GaCr3Te8 [P-3m1] | r2SCAN+rVV10 | total magnetic moment 0.00 μB/formula unit
MoO(SO4) [P4/n] | r2SCAN | total magnetic moment 0.00 μB/formula unit
Sr2Ni3Te2O12 [C2] | r2SCAN (remark: the magnetic order is undecided) | total magnetic moment 3.69 μB/formula unit
MnF6 (manganese fluoride) [R-3] | rVV10 (remark: another spin order may be lower) | total magnetic moment 1.00 μB/formula unit
Ba-La-In compound BaLaIn [P4/nmm] | r2SCAN | total magnetic moment 0.17 μB/formula unit
SiPN3 [Cc] | HSE06 | total magnetic moment 0.00 μB/formula unit
Hf7MoO16 (hafnium molybdenum oxide) [Fm-3m] | r2SCAN0 | total magnetic moment 0.00 μB/formula unit
Cu5ZnTi4Ta4O24 [P222] | r2SCAN+U | total magnetic moment 1.00 μB/formula unit
Ca2Co3Au [R-3m] | HSEsol (remark: another spin order may be lower) | total magnetic moment 4.44 μB/formula unit
CsCl-type NaF | r2SCAN0 | total magnetic moment 0.00 μB/formula unit
Ba-Mg-Cu-Sn compound BaMg2Cu2Sn2 [R-3m] | r2SCAN | total magnetic moment 0.00 μB/formula unit
EuF3 [Pnma] | r2SCAN+D3 | total magnetic moment 6.0 μB/formula unit